Computed values

r2SCAN+rVV10 predicts that Y2Co5P2 [P4/mmm, tetragonal] has a unit-cell volume (Z = 1) of 124.1 Å³ and a volume per atom of 13.79 Å³. SevenNet-0 (machine-learned potential) gives TiSiGe [P2/c, monoclinic] a unit cell volume (Z = 4) of 182.1 Å³. r2SCAN meta-GGA predicts that Li2CdTiO4 [I-42m, tetragonal] has a unit-cell volume (Z = 2) of 190.2 Å³. r2SCAN meta-GGA gives La2SiO4 [P-1, triclinic] a unit-cell volume (Z = 8) of 918.4 Å³. r2SCAN meta-GGA gives La2Pa2O7 [Fd-3m, cubic] a unit cell volume (88 atoms) of 1374 Å³ and a volume per atom of 15.61 Å³. DFT (PBEsol) gives Fe4Co3 [R-3m, rhombohedral] a volume of the unit cell (hexagonal axes) of 230.9 Å³ and a number of atoms in the cell of 21. optB88-vdW gives AgAuIn2Se4 [I-4] a unit cell volume of 469.9 Å³ and a number of formula units Z of 2. r2SCAN meta-GGA gives Hf2Zr2N3 [I4/mmm] a unit-cell volume (14 atoms) of 189.8 Å³ and a volume per atom of 13.55 Å³. TPSS predicts that Ta3NbTi2C6 [P3m1] has a cell volume (12 atoms) of 130.9 Å³. PET-MAD-S 1.6 (machine-learned potential) predicts that CaHfN2 [I4_1/amd, tetragonal] has a unit cell volume (Z = 4) of 205.5 Å³. BLYP predicts that Ba4Ga4SnSe12 [P-42_1c, tetragonal] has a volume of the unit cell (42 atoms) of 1365 Å³. r2SCAN meta-GGA gives NaHf2N3 [P-3m1, trigonal] a cell volume of 75.51 Å³ and a number of formula units Z of 1.